Simulation summary

InGeS (space group R-3m) by vdW-DF3-opt2 -> cell volume V (hexagonal axes) 461.3 Å³, number of atoms in the cell 18, volume per atom 25.63 Å³
Ta3Te (space group Pm-3n) by LDA -> cell volume V 141.8 Å³, number of formula units Z 2